First-principles data

RbKCa2As2 (space group P4mm, No. 99) was studied in rSCAN, where its unit cell volume equals 205.8 Å³, its number of atoms in the cell equals 6 and its volume per atom equals 34.31 Å³.
InB3N4 (space group Amm2, No. 38) was studied in r²SCAN, where its unit cell volume equals 157.0 Å³, its number of formula units Z equals 2 and its volume per atom equals 9.813 Å³.
Within PET-OMat-S (machine-learned potential), Si5C4Ge (space group R3m, No. 160) is found to have a unit cell volume (hexagonal axes, 30 atoms) of 380.7 Å³.
HfOF2 (space group P4/mmm, No. 123) was studied in r²SCAN, where its unit cell volume equals 67.88 Å³ and its number of formula units Z equals 1.
CaPdSeO6 (space group P312, No. 149) was studied in r²SCAN, where its unit cell volume equals 108.7 Å³, its number of atoms in the cell equals 9 and its volume per atom equals 12.08 Å³.
Within r²SCAN, YTiFe10 (space group Pmmm, No. 47) is found to have a unit cell volume of 169.7 Å³, a number of formula units Z of 1 and a volume per atom of 14.14 Å³.
W4SiB (space group P4/mcc, No. 124) was studied in r²SCAN, where its unit cell volume equals 159.8 Å³ and its number of formula units Z equals 2.
Within GGA-PBE, Ta2S5 (space group Pmm2) is found to have a unit cell volume (14 atoms) of 320.1 Å³.